First-principles data

Y2RuAlC [#123] / r2SCAN / interband ε2 (3 eV) 14 / interband ε2 (5 eV) 6.0
La3Cr2AmV2O12 [#3] / r2SCAN+U / mean Bader charge (La) 2.15 e / mean Bader charge (Cr) 1.86 e / mean Bader charge (Am) 2.04 e / mean Bader charge (V) 1.95 e / mean Bader charge (O) -1.34 e
cubic perovskite rubidium manganese trichloride / r2SCAN+U / largest spin moment within a sphere 4.47 μB; vs experiment: RbMnCl3 (phase not stated): ordered moment 3.9 μB (for Mn, 4.2 K, from (100)+(003)+(101) magnetic lines, neutron diffraction)
Y6CuAuAl4 [#139] / TASK / density of states within about 0.4 eV of the Fermi level 0.436 states/eV per atom
Ga2TeS2 [#9] / r2SCAN / calculated band gap 0.96 eV
CuAl [#59] / r2SCAN / states at the Fermi level 0.18 per eV per atom
RbTl2SeF [#11] / r2SCAN+rVV10 / energy above hull 73 meV/atom / cohesive energy 3.17 eV/atom / density 6.70 g/cm³ / formation energy with spin-orbit coupling -1.307 eV/atom
non-crystalline Nb0.65La0.18Bi0.12Si0.05O2.175 / r2SCAN+rVV10 (remark: a learned potential made the glass) / mean Born charge (Bi) 4.43 e / mean Born charge (La) 4.56 e / mean Born charge (Nb) 5.79 e / mean Born charge (O) -2.45 e / mean Born charge (Si) 3.94 e
Hf2ZnSi [#11] / r2SCAN / field gradient Vzz (Zn) 3.07 ×10²¹ V/m² / field gradient's asymmetry (Zn) 0.42 / quadrupole coupling size (Zn) 9.05 MHz / highest NQR line (Zn) 2.63 MHz / field gradient Vzz (Si) 0.63 ×10²¹ V/m² / field gradient's asymmetry (Si) 0.77
Mg2TeS [#156] / r2SCAN+rVV10 / gap slope with pressure 36.2 meV/GPa / calculated gap slope with log volume -1.68 eV / calculated least direct gap slope with log volume -1.68 eV / hydrostatic bulk modulus 46.3 GPa
Ti3CAsN [#164] / r2SCAN / elastic constant (C11) 364 GPa / elastic constant (C12) 117 GPa / elastic constant (C13) 140 GPa / elastic constant (C33) 369 GPa / elastic constant (C44) 166 GPa / elastic constant (C14) 0.7 GPa
Mn2BiSb [#59] / r2SCAN / magnetisation μ0M in r2SCAN 0.98 T / self-consistent anisotropy field in r2SCAN 6.0 T / self-consistent bound on the energy product in r2SCAN 190 kJ/m³ / self-consistent magnetic hardness κ in r2SCAN 1.75